We ran r²SCAN on Cu6Sn5 with 6/12 of the Cu sublattice occupied by Au and found that its relative formation volume is -2.25 %, its formation enthalpy ΔHf is -0.1015 eV/atom and its E_hull (compound itself excluded from the hull) is 0.027 eV/atom.
We ran r²SCAN on Nb2Ag (Fmmm) and found that its convex hull distance ΔE_hull is 89 meV atom⁻¹, its cohesive energy is 5.16 eV/atom, its total DOS at the Fermi energy is 0.63 per eV per atom, its bare Sommerfeld coefficient is 4.47 mJ/(mol K²) and its density ρ is 9.22 g/cc.